Simulation summary

ordered Hf0.5Zr0.5Pd (space group Pmc21) by r2SCAN -> electronic density of states N(EF) with SO coupling 0.71 per eV per atom